Calculated properties

Within r²SCAN+U, NaCd2CrF8 in Cmmm is found to have a hole effective mass along the a axis of 18 m_e and a hole effective mass along the c axis of 29 m_e. Within r2SCAN, Y2AgAu4Ga3 in P-4m2 is found to have a CIELAB lightness of 80, a CIELAB a* (+ red, − green) of 7, a yellowness (b*) of 16 and a CIELAB chroma of 18. CB electrons in BiIn3S6 in P2_1/m was studied in HSE06 with spin–orbit coupling, where its Seebeck coefficient at 300 K and a carrier concentration of 1e+18 cm⁻³ equals -556 μV K⁻¹, its Seebeck coefficient at 300 K and a carrier concentration of 1e+19 cm⁻³ equals -358 μV K⁻¹ and its Seebeck coefficient at 300 K and a carrier concentration of 1e+20 cm⁻³ equals -164 μV K⁻¹. Ba2EuNbO6 in C2/c (for T = 300 K) was studied in r2SCAN, where its κ_lat equals 1.4 W/m·K, its κ_lat without phonon-isotope scattering equals 1.4 W/m·K, its κL at 100 nm grain size equals 1.3 W/m·K, its lattice thermal diffusivity equals 0.63 mm²/s, its volumetric heat capacity at constant volume equals 2.28 MJ/(m³ K) and its heat-capacity-weighted mean anharmonic linewidth relative to frequency (%) equals 6.4. Within r²SCAN+rVV10, Ba2SeF2 in I4/mmm (for T = 300 K) is found to have a median phonon MFP for thermal transport of 15 nm, a median vg (heat carriers) of 1.9 km s⁻¹ and a median lifetime of the phonons responsible for heat conduction of 8.3 ps. Within ensemble Monte Carlo (on r²SCAN's valleys corrected by HSE06), LiAgBeSiTe4 in I-4 (bands: hse06, direction: fastest, kelvin: 300, field: 100, length: 50) is found to have a maximum electron drift velocity of 0.64 10⁷ cm/s, a field strength at which the electron drift velocity rises to 90% of its maximum of 63 kV/cm, an electron drift velocity reduction from E_peak to 2E_peak of 15 %, a drift velocity of electrons in an electric field of 100 kV/cm of 0.64 10⁷ cm/s, an ensemble-averaged electron energy at a field strength of 100 kV/cm of 0.112 eV and an average electron velocity over the first 50 nm at 100 kV/cm of 0.68 10⁷ cm/s. BaMgSbF in P4/nmm (for T = 300 K) was studied in r²SCAN+rVV10, where its upper cut-off frequency enclosing 50% of the integrated spectral thermal conductivity κ(ω) equals 49 cm⁻¹ and its upper cut-off frequency enclosing 90% of the integrated spectral thermal conductivity κ(ω) equals 114 cm⁻¹. Within r2SCAN, Sr4Re6O19 in P-3m1 is found to have a degree of cancellation of the positive thermal expansivity contribution by negative-γ phonon modes at T = 300 K (r2SCAN meta-GGA) of 4 % and an orientationally averaged coefficient of linear thermal expansion αL at 300 K from fully quasiharmonic r²SCAN calculations of 4.3 ×10⁻⁶ K⁻¹. Within r2SCAN, Sc6CO2N2 in C2/m is found to have a scandium 3d density of states at the Fermi energy per eV per scandium atom of 0.46, a carbon 2p density of states at the Fermi energy per eV per carbon atom of 0.042, an oxygen 2p density of states at the Fermi energy per eV per oxygen atom of 0.036 and a nitrogen 2p density of states at the Fermi energy per eV per nitrogen atom of 0.031. SrZn2Al4 in Cmmm was studied in r2SCAN, where its spectral position of the reflectivity minimum equals 580 nm and its minimum reflectance of the dip equals 69 %. C12H6KN4O2S in P2_1/m was studied in r²SCAN+rVV10 and HSE06 (remark: has imaginary modes), where its static relative permittivity equals 4.1. ScNi4Zn in F-43m was studied in r2SCAN, where its scandium 3d density of states at the Fermi energy per eV per scandium atom equals 0.20, its nickel 3d density of states at the Fermi energy per eV per nickel atom equals 0.72 and its zinc 3d density of states at the Fermi energy per eV per zinc atom equals 0.004.